Computed values

strontium gallium tin nitride (Sr<sub>2</sub>GaSnN) (P2<sub>1</sub>/m)
functional: r²SCAN+rVV10
volume of the conventional unit cell (Z = 2): 253.2 Å³
volume per atom: 25.32 Å³

ε-FeSi (P213)
functional: PET-OMAD-S (machine-learned potential)
volume of the unit cell: 85.31 Å³
number of atoms in the cell: 8

SnAg<sub>3</sub>Au<sub>3</sub>In<sub>5</sub> intermetallic (P3m1)
functional: HSE
unit cell volume: 275.2 Å³
number of formula units Z: 1

Gd3Ni6Ge2 (Im-3m)
functional: PBE+U
volume of the unit cell: 704.4 Å³
number of atoms in the cell: 44
volume per atom: 16.01 Å³

zincblende AlN
functional: r²SCAN+D3
unit cell volume (8 atoms): 82.64 Å³
volume per atom: 10.33 Å³

magnesium zinc oxide (Mg<sub>2</sub>ZnO<sub>3</sub>) (Cmc2<sub>1</sub>)
functional: r²SCAN
conventional cell volume (24 atoms): 283.0 Å³
volume per atom: 11.79 Å³

mercury platinum sulfide (HgPt<sub>4</sub>S<sub>5</sub>) (P2/c)
functional: r²SCAN+rVV10
unit-cell volume (Z = 4): 764.8 Å³
volume per atom: 19.12 Å³

CsPuVI6 (P312)
functional: r²SCAN+U+rVV10
unit cell volume (Z = 1): 433.3 Å³
volume per atom: 48.14 Å³

Hf (Im-3m)
functional: LDA
volume of the conventional unit cell (2 atoms): 40.63 Å³

sodium lithium yttrium sulfide (NaLiY<sub>2</sub>S<sub>4</sub>) (Imma)
functional: r²SCAN
unit-cell volume: 692.8 Å³
number of atoms in the cell: 32

lanthanum aluminum oxide (La<sub>4</sub>Al<sub>6</sub>O<sub>15</sub>) (C2/c)
functional: r²SCAN
unit cell volume (100 atoms): 1352 Å³

zirconium tungsten oxide (ZrWO<sub>5</sub>) (I4mm)
functional: CHGNet 0.3.0 (machine-learned potential)
unit cell volume (Z = 2): 280.7 Å³

TaCu (P4/nmm)
functional: r²SCAN
unit-cell volume (Z = 4): 120.1 Å³

gallium indium antimonide (GaInSb<sub>2</sub>) (P3m1)
functional: SevenNet-0 (machine-learned potential)
cell volume V: 133.2 Å³
number of formula units Z: 1

Ag<sub>2</sub>CuAl<sub>3</sub> intermetallic (P-3m1)
functional: r²SCAN
unit-cell volume (Z = 1): 91.42 Å³

TiVO4 (Pmn21)
functional: GGA-PBEsol
unit cell volume (12 atoms): 192.1 Å³
volume per atom: 16.01 Å³

potassium antimonide (K<sub>5</sub>Sb<sub>4</sub>) (C2/m)
functional: r²SCAN+rVV10
volume of the unit cell: 698.4 Å³
number of atoms in the cell: 18

barium sulfide (BaS<sub>3</sub>) (P-42<sub>1</sub>m)
functional: r²SCAN+rVV10
cell volume: 196.8 Å³
number of formula units Z: 2

lutetium molybdenum nitride (LuMoN<sub>2</sub>) (R-3m)
functional: GGA-PBEsol
unit cell volume (hexagonal axes): 133.2 Å³
number of formula units Z: 3

Sc<sub>3</sub>MgRu<sub>2</sub> intermetallic (P4/mmm)
functional: r²SCAN
unit cell volume (Z = 1): 113.3 Å³

chalcopyrite AgInS<sub>2</sub>
functional: HSE06+D3
unit-cell volume: 379.7 Å³
number of formula units Z: 4
volume per atom: 23.73 Å³

sodium silver arsenide (NaAgAs) (P6<sub>3</sub>/mmc)
functional: PET-MAD-S 1.6 (machine-learned potential)
cell volume V: 114.4 Å³
number of formula units Z: 2

zinc-blende BeS (F-43m)
functional: PET-OMat-S (machine-learned potential)
unit-cell volume: 116.0 Å³
number of formula units Z: 4
volume per atom: 14.50 Å³

MoSeTe (P-3m1)
functional: rev-vdW-DF2
unit cell volume: 137.2 Å³
number of atoms in the cell: 6
volume per atom: 22.87 Å³